First-principles data

PdAuSn8 (space group C222, #21) | PBE | volume of the conventional unit cell (Z = 2): 511.9 Å³ | volume per atom: 25.60 Å³
In3GaSe4 (space group Cmmm) | r²SCAN | unit cell volume: 391.0 Å³ | number of atoms in the cell: 16
BiMnO3 (bismuth manganese trioxide) (space group R3, #146) | r2SCAN+rVV10 (remark: not the ground state) | conventional cell volume (hexagonal axes): 363.8 Å³ | number of formula units Z: 6
InAl2As3 (space group Cc, #9) | r2SCANh | cell volume V: 585.1 Å³ | number of formula units Z: 4
Nb3VAu3 (space group P-6m2, #187) | r²SCAN (remark: not the ground state) | cell volume V (Z = 1): 123.7 Å³
Cs2AgAuBr6 (space group I4/mmm, #139) | r2SCAN+rVV10 | unit cell volume (20 atoms): 656.8 Å³ | volume per atom: 32.84 Å³
BSb (boron antimonide) (space group P6_3/mmc, #194) | LDA | unit-cell volume: 89.70 Å³ | number of formula units Z: 2
cubic perovskite calcium titanium trioxide | r²SCAN | unit cell volume (5 atoms): 57.43 Å³
RbNa5S6 (space group Amm2, #38) | PET-MAD-S 1.6 (machine-learned potential) | cell volume V (24 atoms): 588.0 Å³ | volume per atom: 24.50 Å³
TiVC2 (space group P63/mmc) | SevenNet-l3i5 (machine-learned potential) | conventional cell volume: 76.49 Å³ | number of atoms in the cell: 8
Cd15MnO16 (space group Im-3m, #229) | HSE06 | volume of the unit cell: 825.6 Å³ | number of atoms in the cell: 64
hcp elemental tantalum (space group P6_3/mmc, #194) | optB88-vdW | unit cell volume: 37.26 Å³ | number of atoms in the cell: 2
Nb2MoS6 (space group Cm, #8) | rVV10 | cell volume (Z = 2): 349.3 Å³ | volume per atom: 19.41 Å³
K2WTcO6 (space group P4/mmm) | r²SCAN | unit-cell volume (Z = 1): 120.6 Å³
ScMn2C2 (space group Fddd, #70) | r²SCAN | cell volume V (40 atoms): 422.6 Å³ | volume per atom: 10.57 Å³
CaCdF4 (space group I4_1/amd, #141) | WC | cell volume: 312.6 Å³ | number of formula units Z: 4
Cr2AlB2 (space group Cmmm, #65) | PBE | unit-cell volume: 94.70 Å³ | number of atoms in the cell: 10 | volume per atom: 9.470 Å³
TaTe2 (tantalum(IV) telluride) (space group R-3m, #166) | r2SCAN+rVV10 | unit cell volume (hexagonal axes, Z = 6): 497.0 Å³ | volume per atom: 27.61 Å³
HfZr2Pt4Bi4 (space group C2, #5) | PBEsol | unit-cell volume: 530.5 Å³ | number of atoms in the cell: 22 | volume per atom: 24.11 Å³
Zn4Ga3Al5O16 (space group R32) | HSE06 | conventional cell volume (hexagonal axes): 1641 Å³ | number of formula units Z: 6 | volume per atom: 9.770 Å³
Bi2WO6 (space group Pca21) | HSE06 | volume of the unit cell (Z = 4): 508.3 Å³
ReNi4 (space group I4/m) | MACE-MPA-0 (machine-learned potential) | unit cell volume: 116.9 Å³ | number of atoms in the cell: 10
Nb4Mo (space group I4/m, #87) | AM05 | unit-cell volume: 171.3 Å³ | number of atoms in the cell: 10
CsLiHgF6 (space group P3m1, #156) | HSE06 | conventional cell volume: 185.9 Å³ | number of atoms in the cell: 9